Calculated properties

crystal  case  functional  calculated minimum direct band gap [eV]
(110) thortveitite-type magnesium pyroarsenate surface  5.2 Å thick film  HSE06@PBE  5.018